Na2InGaTe4 [#38]
functional: LAK
volume of the unit cell: 597.1 Å³
number of atoms in the cell: 16
volume per atom: 37.32 Å³

FeNiW2O8 [C2/m]
functional: PBE+U
unit-cell volume: 638.9 Å³
number of formula units Z: 4
volume per atom: 13.31 Å³

Hf4Nb2In3C3 [#15]
functional: DFT-r2SCAN
volume of the conventional unit cell (48 atoms): 811.7 Å³
volume per atom: 16.91 Å³

LiCaAl(OH)6 [#1]
functional: r²SCAN+rVV10
unit cell volume: 118.7 Å³
number of atoms in the cell: 15

WIr3 [#59]
functional: DFT-r2SCAN
unit cell volume (8 atoms): 115.8 Å³
volume per atom: 14.48 Å³

norsethite BaMg(CO3)2 [#166]
functional: DFT-r2SCAN
conventional cell volume (hexagonal axes): 363.9 Å³
number of atoms in the cell: 30
volume per atom: 12.13 Å³

zinc-blende BP [#216]
functional: DFT-r2SCAN
unit cell volume (Z = 4): 93.09 Å³
volume per atom: 11.64 Å³

Be2Hf [P6/mmm]
functional: LAK
conventional cell volume: 39.86 Å³
number of formula units Z: 1
volume per atom: 13.29 Å³

Li2HgSiTe4 [#121]
functional: DFT-PBEsol
volume of the unit cell: 474.2 Å³
number of atoms in the cell: 16

VAs2 [#139]
functional: DFT-HSE06
cell volume V (Z = 2): 88.94 Å³
volume per atom: 14.82 Å³

Fr2PbCl4 [I4/mmm]
functional: BLYP+SOC
cell volume V (14 atoms): 625.6 Å³

CaBiO2Cl [#11]
functional: r²SCAN+rVV10
unit cell volume (Z = 2): 194.0 Å³
volume per atom: 19.40 Å³

MgIrZn [#38]
functional: BLYP
unit cell volume (12 atoms): 187.0 Å³

Si-XII
functional: MACE-MPA-0 (machine-learned potential)
remark: doubtful: this method may have relaxed the cell to another structure than the given one
unit cell volume (hexagonal axes, 24 atoms): 441.9 Å³

CuS [F-43m]
functional: DFT-r2SCAN
cell volume V: 137.8 Å³
number of atoms in the cell: 8
volume per atom: 17.23 Å³

TaCoNi [#74]
functional: EAM (force field)
volume of the unit cell: 154.1 Å³
number of formula units Z: 4
volume per atom: 12.84 Å³

UCu2P2O10 [#12]
functional: DFT-HSE06
unit cell volume: 398.1 Å³
number of atoms in the cell: 30

ZrTiGe [#189]
functional: DFT-r2SCAN
cell volume V: 163.0 Å³
number of formula units Z: 3

Al2BN2Sb [P3m1]
functional: MACE-MPA-0 (machine-learned potential)
unit cell volume: 158.4 Å³
number of atoms in the cell: 12
volume per atom: 13.20 Å³

LiCaFeSb2 [#14]
functional: DFT-r2SCAN
cell volume V: 507.2 Å³
number of atoms in the cell: 20
volume per atom: 25.36 Å³

α-LiSiNO
functional: DFT-r2SCAN
cell volume: 156.3 Å³
number of atoms in the cell: 16

CoPt2Ni [#65]
functional: DFT-PBEsol
remark: not the ground state
volume of the conventional unit cell (8 atoms): 103.0 Å³

Ag3PbF7 [#8]
functional: DFT-r2SCAN
volume of the unit cell: 326.3 Å³
number of atoms in the cell: 22
volume per atom: 14.83 Å³

Cr2VWMn4 [#166]
functional: DFT-PBEsol
volume of the conventional unit cell (hexagonal axes): 276.7 Å³
number of atoms in the cell: 24

Sc2PdSi2 [#12]
functional: DFT-r2SCAN
cell volume V (Z = 4): 345.4 Å³

Zr2GeC MAX phase [#194]
functional: PET-OMat-S (machine-learned potential)
conventional cell volume (8 atoms): 133.1 Å³

MgAuIn [#216]
functional: DFT-r2SCAN
volume of the conventional unit cell: 268.6 Å³
number of atoms in the cell: 12
volume per atom: 22.38 Å³

RuCo2Al [#225]
functional: MACE-MPA-0 (machine-learned potential)
unit cell volume (16 atoms): 200.2 Å³

Ba3LaAu4 [P4/mmm]
functional: DFT-PBEsol
unit cell volume: 231.3 Å³
number of formula units Z: 1
volume per atom: 28.92 Å³

Co3Mn4S6Br2 [#115]
functional: r²SCAN+rVV10
conventional cell volume: 318.2 Å³
number of atoms in the cell: 15
volume per atom: 21.21 Å³

Ba2Pt4Ga3Ge [P-4m2]
functional: DFT-r2SCAN
unit cell volume: 209.7 Å³
number of atoms in the cell: 10

La2FeGaC [#123]
functional: DFT-HSE06
remark: doubtful
volume of the conventional unit cell (5 atoms): 112.5 Å³